First-principles data

antifluorite Li2Se; PET-OMat-S (machine-learned potential); volume of the unit cell (12 atoms) 215.9 Å³; volume per atom 17.99 Å³
TiTaSe4 in C2/m; GGA-PBEsol; volume of the conventional unit cell 569.3 Å³; number of formula units Z 4
CsNi2F5 in Imma; PBE+U; unit-cell volume 530.6 Å³; number of formula units Z 4; volume per atom 16.58 Å³
YScAu2Ge2 in P3m1; GGA-PBEsol; volume of the conventional unit cell (Z = 1) 115.4 Å³
Sn3As4 in P-43m; r2SCAN+rVV10; unit-cell volume (Z = 1) 192.8 Å³; volume per atom 27.54 Å³
Ni6Cu5As in Immm; r²SCAN; unit-cell volume (24 atoms) 266.4 Å³
Sr2AgAl in Fm-3m; revTPSS; unit cell volume (16 atoms) 478.5 Å³
Ca2GaAl in R3m; rVV10; unit cell volume (hexagonal axes) 356.4 Å³; number of formula units Z 3